Within r2SCANh, wurtzstannite Cu2HgGeS4 (at 4 GPa) is found to have a theoretical band gap Eg of 1.23 eV. Experimentally, Cu2HgGeS4 (high-temperature orthorhombic, Pmn21) at ambient pressure has a band gap of 1.6 eV.